Simulation summary

At the r²SCAN with HSE06 band edges level, antisite zinc on the tin sublattice in ordered ZnSn0.5Si0.5P2 (I-4, tetragonal) (in the growth that favours it most) (remark: further charges may be stable) shows an energy of defect formation with the Fermi level at the gap centre of 0.53 eV. According to r²SCAN with HSE06 band edges, Fe on Sc's site in ScAlN2 (Pmc21) (in the growth that favours it most) has an energy of defect formation with the Fermi level at the gap centre of 0.55 eV. According to r²SCAN with HSE06 band edges, a holmium substitutional on yttrium in T-yttrium tantalate (in the growth that favours it most) (remark: further charges may be stable) has an energy of defect formation with the Fermi level at the gap centre of 0.21 eV. According to r²SCAN with HSE06 band edges, a chromium substitutional on cadmium in tricadmium silicate (P4/nmm, tetragonal) (site 2c at 0.25 0.25 0.46, in the growth that favours it most) (remark: further charges may be stable) has an energy of defect formation with the Fermi level at the gap centre of -1.02 eV. According to r²SCAN with HSE06 band edges, an iron substitutional on lithium in lithium orthogermanate (Cmcm, orthorhombic) (site 8g at 0.15 0.27 0.25, in the growth that favours it most) has an energy of defect formation with the Fermi level at the gap centre of 0.98 eV. According to r²SCAN with HSE06 band edges, a potassium substitutional on barium in BaPd(PO4)2 (C2/m, monoclinic) (in equilibrium with the phases into which the crystal would decompose) (remark: further charges may be stable) has an energy of defect formation with the Fermi level at the gap centre of 0.37 eV. At the r²SCAN with HSE06 band edges level, a fluorine substitutional on oxygen in Ca3In2Si3O12 garnet (in the growth that favours it most) shows an energy of defect formation with the Fermi level at the gap centre of 0.52 eV. According to r²SCAN with HSE06 band edges, antisite silicon on the beryllium sublattice in BeSiAsP (I212121, orthorhombic) (in the growth that favours it most) (remark: further charges may be stable) has an energy of defect formation with the Fermi level at the gap centre of 0.94 eV. At the r²SCAN+rVV10 with HSE06 band edges level, a tellurium monovacancy in HgZn2Te3 (Cc, monoclinic) (site 4a at 0.14 0.09 0.39, in the growth that favours it most) shows an energy of defect formation with the Fermi level at the gap centre of 1.77 eV. At the r²SCAN+rVV10 with HSE06 band edges level, a lanthanum substitutional on bismuth in bismuth triiodide (P-31m, trigonal) (in equilibrium with the phases into which the crystal would decompose) (remark: further charges may be stable) shows an energy of defect formation with the Fermi level at the gap centre of 0.32 eV. At the r²SCAN+rVV10 with HSE06 band edges level, a bismuth monovacancy in tetradymite-type Bi2TeSe2 (in the growth that favours it most) (remark: further charges may be stable) shows an energy of defect formation with the Fermi level at the gap centre of 0.75 eV. According to r²SCAN with HSE06 band edges, a calcium monovacancy in calcium dodecahydro-closo-dodecaborate (C2/c, monoclinic) (in equilibrium with the phases into which the crystal would decompose) (remark: further charges may be stable) has an energy of defect formation with the Fermi level at the gap centre of 3.29 eV. According to r²SCAN+rVV10 with HSE06 band edges, an oxygen substitutional on sulfur in hafnium trisulfide (Cmcm, orthorhombic) (site 4c at 0 0.72 0.25, in the growth that favours it most) has an energy of defect formation with the Fermi level at the gap centre of 1.33 eV. At the r²SCAN with HSE06 band edges level, an aluminum substitutional on silicon in Ho2Si4CN6 (P21/c, monoclinic) (site 4e at 0.18 0.23 0.66, in the growth that favours it most) (remark: further charges may be stable) shows an energy of defect formation with the Fermi level at the gap centre of 1.04 eV. According to r²SCAN with HSE06 band edges, a holmium substitutional on indium in monoclinic indium tantalate (in the growth that favours it most) has an energy of defect formation with the Fermi level at the gap centre of 0.30 eV. According to r²SCAN with HSE06 band edges, a samarium substitutional on cadmium in ordered Mg0.5Cd0.5SiAs2 (I-4, tetragonal) (in the growth that favours it most) has an energy of defect formation with the Fermi level at the gap centre of 2.03 eV. At the r²SCAN+rVV10 with HSE06 band edges level, a manganese substitutional on molybdenum in bulk Janus 2H-molybdenum sulfide selenide (in the growth that favours it most) shows an energy of defect formation with the Fermi level at the gap centre of 1.60 eV. At the r²SCAN with HSE06 band edges level, interstitial N in Mg4TiN4 (P-1) (in the growth that favours it most) (remark: further charges may be stable) shows an energy of defect formation with the Fermi level at the gap centre of 2.84 eV. According to r²SCAN with HSE06 band edges, substitutional boron in hexagonal-diamond germanium (in the growth that favours it most) has an energy of defect formation with the Fermi level at the gap centre of 0.69 eV. At the r²SCAN+rVV10 with HSE06 band edges level, In on Mg's site in Mg2In2Se5 (P-3m1) (in the growth that favours it most) shows an energy of defect formation with the Fermi level at the gap centre of -0.56 eV. According to r²SCAN+rVV10 with HSE06 band edges, antisite praseodymium on the rubidium sublattice in Rb3Pr3P4S16 (P-1, triclinic) (site 2i at 0.23 0.42 0.65, in the growth that favours it most) (remark: further charges may be stable) has an energy of defect formation with the Fermi level at the gap centre of 1.90 eV. At the r²SCAN+rVV10 with HSE06 band edges level, antisite tin on the calcium sublattice in Ca5Sn2As6 (Pbam, orthorhombic) (site 4g at 0.12 0.24 0, in the growth that favours it most) (remark: further charges may be stable) shows an energy of defect formation with the Fermi level at the gap centre of 0.68 eV. At the r²SCAN with HSE06 band edges level, a fluorine substitutional on oxygen in CaGaO(BO3) (Ccc2, orthorhombic) (site 8d at 0.15 0.37 0.73, in the growth that favours it most) (remark: further charges may be stable) shows an energy of defect formation with the Fermi level at the gap centre of 0.77 eV. According to r²SCAN with HSE06 band edges, an iron substitutional on gallium in ordered Ga0.25Al0.75As (P-43m, cubic) (in the growth that favours it most) has an energy of defect formation with the Fermi level at the gap centre of 1.03 eV.